First-principles data

Crystal, Space group, Case, Method, γ_avg [J/m²], Mean direction-averaged surface stress (tensile positive) [N/m]
PrTi2Al20, "Fd-3m, no. 227", "(100) slab, terminated by 4 Al over Al and, on the other side, terminated by 2 Al over PrAl4", r2SCAN, 1.26, 2.2
Ti3AuH3, Pm-3n, "(100) surface, ending in Ti2AuH2 over TiH and, on the other side, ending in TiH over Ti2AuH2", r2SCAN, 2.14, 1.4
sodalite-type Cd4Al6O12Te, -, "(321) slab, terminated by O over a half layer of O, Al (out of CdAl2Te) and Cd and, on the other side, terminated by CdAlTe (out of CdAl2Te) over a half layer of O and Al2O3", r2SCAN, 1.35, -0.1
Pt2ZnAl, "P4/mmm, no. 123", "(101) slab, terminated by Zn over Pt and, on the other side, terminated by Pt over Al", r2SCAN, 1.56, 2.7